DFT results

alpha′-Ag<sub>3</sub>In [Pm-3m], +1% uniaxial deformation along [111] by BEEF-vdW -> near-Fermi-level density of states (DOS, window half-width ≈ 0.2 eV) 0.324 states/eV per atom, avg. Fermi velocity v<sub>F</sub> 11.74 10⁵ m/s
Ir<sub>2</sub>B<sub>3</sub> [P6<sub>3</sub>/mmc] by r2SCAN meta-GGA -> spectral reflectance R(λ) at 450 nm 52 %, spectral reflectance R(λ) at 550 nm 54 %, spectral reflectance R(λ) at 633 nm 54 %, spectral reflectance R(λ) at 650 nm 54 %
ZrAu<sub>4</sub>In [Cmmm] by r2SCAN meta-GGA -> ε<sub>1</sub> at 633 nm 7.6, imaginary part of the relative permittivity at 633 nm 24
C<sub>8</sub>H<sub>6</sub>O<sub>4</sub> [P2<sub>1</sub>/c] by r2SCAN+rVV10 -> energy above hull (E<sub>hull</sub>) 347 meV atom⁻¹, cohesive energy per atom 5.14 eV/atom, ρ<sub>calc</sub> 1.69 g cm⁻³
SrBiCuTe3 [P21/m] by r2SCAN+rVV10 -> energy above hull (E<sub>hull</sub>) 53 meV atom⁻¹, cohesive energy per atom 3.44 eV/atom, ρ<sub>calc</sub> 6.53 g cm⁻³, DFT+SOC formation energy -0.709 eV/atom
PbCrO<sub>3</sub> [Pm-3m] by r2SCAN+U -> volume scaling exponent of the magnetic moment 0.76
Y<sub>3</sub>CuAl<sub>3</sub> [C2/m] by r2SCAN meta-GGA -> main component V<sub>zz</sub> of the EFG tensor at Cu 2.17 ×10²¹ V/m², (V<sub>xx</sub> − V<sub>yy</sub>)/V<sub>zz</sub> at the Cu site 0.33, magnitude of C<sub>Q</sub>(Cu) 11.5 MHz, frequency of the uppermost Cu NQR line 5.87 MHz
double perovskite Sr<sub>2</sub>InOsO<sub>6</sub> by HSE06 hybrid DFT -> cell volume per atom 13.1 Å³ per atom
triclinic C13H9N2O3ReS [#2] by r2SCAN+rVV10 -> energy above hull (E<sub>hull</sub>) 221 meV atom⁻¹, cohesive energy per atom 5.41 eV/atom, ρ<sub>calc</sub> 2.31 g cm⁻³, DFT+SOC formation energy -0.214 eV/atom
tetragonal tungsten silicide [I4/mmm] by DFT-LDA -> lattice parameter a 3.186 Å, cell parameter along the c axis 7.771 Å; vs measured: a = 3.21, c = 7.829 Å (tetragonal)
Ca<sub>6</sub>Se<sub>3</sub>O<sub>2</sub> [C2/m], +1% (001) biaxial strain by r2SCAN meta-GGA -> lattice parameter a 6.661 Å, b-axis lattice constant 11.94 Å, cell parameter along the c axis 6.668 Å, ρ<sub>calc</sub> 3.338 g cm⁻³, average nearest-neighbor distance ⟨d<sub>NN</sub>⟩ 2.604 Å, shortest center-to-vertex distance in the Se coordination polyhedron 2.828 Å
Cl4 Co1 Cs1 K1 [P2$_1$/m] by r2SCAN+U+rVV10 -> magnetic moment 0.00 μB/atom
SiSb [C2/m] by r2SCAN+rVV10 (remark: without LO-TO splitting) -> highest Γ-point phonon frequency 486 cm^-1
Y<sub>3</sub>Ga<sub>3</sub>Al<sub>2</sub> [Cmcm] by r2SCAN meta-GGA -> plasma frequency 2.38 eV, Fermi-surface rms average of v<sub>F</sub> 3.07 ×10⁵ m/s, ρλ 28.9 ×10⁻¹⁶ Ω m², smallest principal plasma frequency 1.98 eV, max. plasma freq. 2.91 eV, resistivity × MFP along the best axis 20.1 ×10⁻¹⁶ Ω m²
C<sub>14</sub>H<sub>8</sub>F<sub>16</sub>I<sub>2</sub>N<sub>2</sub> [P-1] by r2SCAN+rVV10 -> number of electrons in occupied 5p states per I atom 4.9, occupied I 5p band center relative to the valence band maximum -0.37 eV, number of electrons in occupied 2p states per F atom 5.2, occupied F 2p band center relative to the valence band maximum -5.52 eV
CrRh<sub>2</sub>Te<sub>4</sub> [C2/m] by r2SCAN meta-GGA -> dω/dP of the highest-frequency phonon 8.0 cm-1/GPa, Gruneisen parameter of the highest phonon mode 2.31, minimum mode Grüneisen parameter for frequencies at or above 50 cm-1 -0.1, volumetric elastic modulus 60 GPa
platinum triiodide [C2/c], Vac<sub>I</sub>, 8f site at (0.13, 0.43, 0.14), in equilibrium with the host's decomposition products by r2SCAN+rVV10 with HSE06 band edges -> defect formation energy ΔH<sub>D</sub>,q (q = +1, E<sub>F</sub> = E<sub>V</sub>) 0.60 eV, defect formation energy ΔH<sub>D</sub>,q (q = 0, E<sub>F</sub> = E<sub>V</sub>) 0.80 eV, defect formation energy ΔH<sub>D</sub>,q (q = -1, E<sub>F</sub> = E<sub>V</sub>) 1.60 eV
Mg8SnBi2 [C2/m] by r2SCAN meta-GGA (remark: metallic, and in good metals electrons carry most of the heat) -> Pugh's ratio B/G 2.44, v<sub>l</sub> 3.68 km s⁻¹, transverse speed of sound 1.90 km s⁻¹, v<sub>m</sub> 2.12 km s⁻¹, Debye temperature (Θ<sub>D</sub>) 219 K, κ<sub>ph</sub>,min 0.50 W m-1 K-1
Na<sub>2</sub>AgSb [Cmcm], electron carriers by r2SCAN + SOC (remark: The undoped crystal's own electrons and holes change the coefficient by 10 μV/K or more up to 10¹⁸ per cm³ at 900 K, and the second set's often at heavier doping and lower temperature too. Those values hang on the gap, and on giving electrons and holes the same relaxation time. r2SCAN usually makes a gap too narrow. HSE06 gives these bands a gap of 0.99 eV) -> (S²σ/τ)_max at T = 300 K subject to abs(S) ≥ 100 μV/K 7.7 ×10¹⁰ W/(m K² s)
EuAg<sub>2</sub>Si<sub>2</sub> [I4/mmm] by r2SCAN meta-GGA -> L* 72, colour parameter a* -1, CIELAB b* 4, CIELAB chroma C* 4
lanthanum stannate [Fd$\bar{3}$m, No. 227], rhenium at the tin position, on 1 of 8 sublattice sites by vdW-DF-C09 -> theoretical E<sub>gap</sub> (HOMO-LUMO) 0.202 eV
K<sub>2</sub>NdP<sub>5</sub>O<sub>15</sub> [Cc] by r2SCAN meta-GGA (remark: without LO-TO splitting) -> highest Γ-point phonon frequency 1318 cm^-1
BaYPdTe<sub>3</sub> [Cmcm] by r2SCAN+rVV10 -> cell volume per atom 30.7 Å³ per atom
Pd<sub>4</sub>AuSn [C2/m], +0.75% uniaxial deformation along [001] by HSEsol -> theoretical energy band gap 0.00 eV
Cd<sub>4</sub>BeS<sub>5</sub> [I-4] by a photodiode's simulation (drift-diffusion, with HSE06's gap and carriers and r2SCAN+rVV10's spectrum) (remark: for evenly absorbed light, since the calculation absorbs none) -> bandwidth (BW) as a photodiode 10.51 GHz, J<sub>sat</sub> 3550.3 A/cm²
NaMn(SO<sub>4</sub>)<sub>2</sub> [P-1] by r2SCAN+U -> energy above hull (E<sub>hull</sub>) 0.0 meV atom⁻¹, ρ<sub>calc</sub> 3.05 g cm⁻³
CuCoSnS4 [Imma] by r2SCAN meta-GGA -> one-dimensional rms displacement of Cu atoms at 0 K 0.049 Å, one-dimensional rms displacement of Co atoms at 0 K 0.038 Å, one-dimensional rms displacement of Sn atoms at 0 K 0.035 Å, one-dimensional rms displacement of S atoms at 0 K 0.046 Å
Y<sub>6</sub>As<sub>2</sub>PTe<sub>3</sub> [C2/m] by r2SCAN+rVV10 -> second-order elastic constant C<sub>44</sub> 78.0 GPa, second-order elastic constant C<sub>55</sub> 43.0 GPa, second-order elastic constant C<sub>66</sub> 36.6 GPa, second-order elastic constant C<sub>15</sub> 18.8 GPa, second-order elastic constant C<sub>25</sub> -10.6 GPa, second-order elastic constant C<sub>35</sub> -8.0 GPa
sodium tetrafluoroaurate(III) [I4/mcm], T/K = 300 by r2SCAN meta-GGA -> κ<sub>L</sub>,a 1.5 W m-1 K-1, b-axis lattice thermal conductivity 1.5 W m-1 K-1, lattice thermal conductivity along the c axis 1.7 W m-1 K-1
L12 PdCu<sub>3</sub>, Sn<sub>Pd</sub>, 1 out of 8 by HSE06 hybrid DFT -> near-Fermi-level density of states (DOS, window half-width ≈ 0.4 eV) 0.198 states/eV per atom
FeRuAl<sub>2</sub> [P2/m] by r2SCAN meta-GGA -> ⟨V<sub>Bader</sub>⟩(Fe) 16.5 Å3, ⟨V<sub>Bader</sub>⟩(Ru) 23.5 Å3, ⟨V<sub>Bader</sub>⟩(Al) 6.1 Å3
BaPr2Sc2O7 [P42/mnm], O vacancy, site 8j at 0.31 0.31 0.29 by r2SCAN with HSE06 band edges (remark: further charges may be stable) -> emission linewidth at 300 K for hole capture by the +1 charge state 0.56 eV